When the (210) surface plane of orthorhombic MnHgTeO6 in Pna21 is calculated with r²SCAN, the energy change upon H2O adsorption on a metal or metalloid ion is -0.84 eV.